formula; symmetry; functional; cell volume V [Å³]; number of atoms in the cell; volume per atom [Å³]
Ge3TeCl4; C2, no. 5; rev-vdW-DF2; 449.1; 16; 28.07